When Sr4Bi4Mn2Nb4O23 in C2/m is calculated with r²SCAN+U shifted to the HSE06 gap, the zero-frequency electronic refractive index is 2.28, the electronic contribution to the dielectric constant is 5.18, the refractive index at a wavelength of 589 nm is 2.37, the long-wavelength Δn is 0.026, the double refraction for 589 nm light is 0.034 and the optical absorption edge at 1 μm⁻¹ (direct transitions only) is 2.83 eV.
We ran r²SCAN+rVV10 shifted to the HSE06 gap on monoclinic CaI₂N₂Sr₃ in No. 8 and found that its zero-frequency electronic refractive index is 2.22, its electronic contribution to the dielectric constant is 4.91, its refractive index at a wavelength of 589 nm is 2.34, its long-wavelength Δn is 0.057, its double refraction for 589 nm light is 0.068 and its Abbe number Vd is 12.
We ran r²SCAN shifted to the HSE06 gap on tetragonal Bi₂MoO₆ in No. 121 and found that its zero-frequency electronic refractive index is 2.32, its electronic contribution to the dielectric constant is 5.39, its refractive index at a wavelength of 589 nm is 2.42, its long-wavelength Δn is 0.024, its double refraction for 589 nm light is 0.033 and its Abbe number Vd is 18.
When FrNbF6 in P42/mcm is calculated with r²SCAN shifted to the HSE06 gap+SOC, the zero-frequency electronic refractive index is 1.48, the electronic contribution to the dielectric constant is 2.19, the refractive index at a wavelength of 589 nm is 1.49, the long-wavelength Δn is 0.000, the double refraction for 589 nm light is 0.000 and the Abbe number Vd is 57.
We ran r²SCAN shifted to the HSE06 gap on Ba2SrRhO6 in C2/m and found that its zero-frequency electronic refractive index is 2.57, its electronic contribution to the dielectric constant is 6.61, its refractive index at a wavelength of 589 nm is 3.07, its long-wavelength Δn is 0.033, its double refraction for 589 nm light is 0.239 and its optical absorption edge at 1 μm⁻¹ (direct transitions only) is 1.74 eV.
When BaDyCo4O7 in Cmc21 is calculated with r²SCAN+U shifted to the HSE06 gap, the zero-frequency electronic refractive index is 2.06, the electronic contribution to the dielectric constant is 4.23, the refractive index at a wavelength of 589 nm is 2.25, the long-wavelength Δn is 0.044, the double refraction for 589 nm light is 0.056 and the optical absorption edge at 1 μm⁻¹ (direct transitions only) is 2.19 eV.
When C16H12Br2CuN8 in P-1 is calculated with r²SCAN+rVV10 shifted to the HSE06 gap, the zero-frequency electronic refractive index is 1.83, the electronic contribution to the dielectric constant is 3.35, the refractive index at a wavelength of 589 nm is 1.89, the long-wavelength Δn is 0.280, the double refraction for 589 nm light is 0.322 and the Abbe number Vd is 18.
When triclinic C₃₀H₃₀CoN₄O₁₀ in No. 2 is calculated with r²SCAN+rVV10 shifted to the HSE06 gap, the zero-frequency electronic refractive index is 1.83, the electronic contribution to the dielectric constant is 3.36, the refractive index at a wavelength of 589 nm is 1.92, the long-wavelength Δn is 0.516, the double refraction for 589 nm light is 0.639 and the optical absorption edge at 1 μm⁻¹ (direct transitions only) is 3.21 eV.